Calculated properties

When rhombohedral TmAu₃Al₇ in #167 is calculated with r²SCAN, the bulk modulus is 115 GPa. We ran HSE on S on the O site in amorphous Hf₁₈.₁₈N₁₈.₁₈O₄₅.₄₅Si₁₈.₁₈ (remark: this method failed its lab check in oxides; a learned potential made the glass; the carrier often lies away from the defect) and found that its standard deviation over sites of the transition level above valence band (0/-1) is 0.27 eV and its standard deviation over sites of the transition level above valence band (+2/0) is 0.42 eV. We ran r²SCAN on Co4Rh3Pt in Fmm2 and found that its largest atomic moment is 2.17 μB, its magnetisation is 1.21 T, its size of the spin polarisation at Fermi level is 51 % and its lead of parallel spins over the best other order is 155 meV per magnetic atom. We ran r2SCAN+rVV10 on NiV2S6 in C2/m and found that its layer thickness between outermost nuclei is 3.42 Å, its layer spacing in the crystal is 5.79 Å and its shortest contact between layers is 3.34 Å.